crystal & space group & method & result \\
\hline
CuSrO$_2$I & #63 & HSE06 & cell volume V (Z = 4) 428.2 Å³; volume per atom 21.41 Å³ \\
cubic ZrCaO$_3$ & #221 & r²SCAN+D3 & cell volume V (5 atoms) 68.95 Å³; volume per atom 13.79 Å³ \\
AgTiZr$_2$ & #123 & r2SCAN & cell volume V (4 atoms) 80.39 Å³ \\
cubic ZrBaO$_3$ & #221 & SCAN & cell volume V (5 atoms) 73.88 Å³ \\
MgCd3S4 & P-43m & MACE-MPA-0 (machine-learned potential) & cell volume V 203.9 Å³; number of formula units Z 1; volume per atom 25.49 Å³ \\
Al$_2$InB$_2$As$_5$ & #160 & PBEsol & cell volume V (hexagonal axes) 599.8 Å³; number of atoms in the cell 30 \\
ordered Li$_6$Mg$_{0.25}$Zn$_{1.75}$P & #156 & r2SCAN & cell volume V 514.8 Å³; number of atoms in the cell 36 \\
Mo$_2$WTa$_2$O$_{14}$ & #166 & r²SCAN+rVV10 & cell volume V (hexagonal axes) 848.7 Å³; number of atoms in the cell 57; volume per atom 14.89 Å³ \\
rock-salt InAs & #225 & PBEsol & cell volume V 181.0 Å³; number of formula units Z 4; volume per atom 22.63 Å³ \\
Ta$_3$C$_2$O$_2$ & #164 & r²SCAN+rVV10 & cell volume V (7 atoms) 80.15 Å³ \\
OsInBa$_2$O$_6$ & #225 & r2SCAN & cell volume V 558.8 Å³; number of formula units Z 4 \\
VAl$_2$O$_5$ & #63 & r2SCAN & cell volume V (32 atoms) 321.0 Å³; volume per atom 10.03 Å³ \\
RaTiN2 & Cmce & r²SCAN+rVV10 & cell volume V 592.0 Å³; number of formula units Z 8 \\
Pd5AlP & P4/mmm & r2SCAN & cell volume V (7 atoms) 102.6 Å³ \\
RbAu3S2 & P-3m1 & PBEsol & cell volume V (6 atoms) 161.4 Å³; volume per atom 26.91 Å³ \\
CrCs$_2$O$_4$ & #62 & r²SCANh & cell volume V (Z = 4) 593.9 Å³ \\
Rb3TlIn4Se4 & Cm & Hartree-Fock & cell volume V (Z = 2) 881.1 Å³ \\
L12 LuAl3 & Pm-3m & optB88-vdW & cell volume V 73.47 Å³; number of atoms in the cell 4 \\
CuAgCs$_2$Te$_2$ & #187 & r²SCAN50 & cell volume V 213.8 Å³; number of atoms in the cell 6 \\
Ag$_2$PdMg$_6$ & #164 & r2SCAN & cell volume V (Z = 1) 167.9 Å³ \\
Cu$_{11}$Sb$_3$ & #38 & r2SCAN & cell volume V (28 atoms) 391.4 Å³ \\
CuMn$_5$F$_{12}$ & #65 & PBE+U & cell volume V 480.2 Å³; number of formula units Z 2; volume per atom 13.34 Å³ \\
CuAu-ordered Ga$_{0.5}$Al$_{0.5}$N & #115 & PET-OMat-S (machine-learned potential) & cell volume V 44.76 Å³; number of atoms in the cell 4 \\
CdI2-type SnSe$_2$ & - & PBE+D3(BJ) & cell volume V (3 atoms) 76.77 Å³ \\
Al$_4$AuCu$_3$ & #123 & PBEsol & cell volume V (8 atoms) 109.8 Å³ \\
AlIrO$_4$ & #14 & r2SCAN & cell volume V 117.8 Å³; number of atoms in the cell 12; volume per atom 9.817 Å³ \\
NiAs-type CuSn & - & PBE+D3(BJ) & cell volume V 75.98 Å³; number of atoms in the cell 4 \\
ordered Sn$_{0.2}$Si$_{0.8}$C & #160 & PET-OMat-S (machine-learned potential) & cell volume V (hexagonal axes, 30 atoms) 348.2 Å³; volume per atom 11.61 Å³ \\
paracostibite CoSbS & - & r²SCAN+rVV10 & cell volume V (24 atoms) 398.6 Å³; volume per atom 16.61 Å³ \\
WNbSrTe$_5$ & #125 & r2SCAN & cell volume V 477.6 Å³; number of formula units Z 2 \\
Ga$_3$ZnAsTe$_4$ & #1 & PET-OMAD-S (machine-learned potential) & cell volume V (18 atoms) 502.8 Å³ \\
Ga$_2$PtPd$_2$ & #5 & HSE06 & cell volume V (20 atoms) 310.9 Å³ \\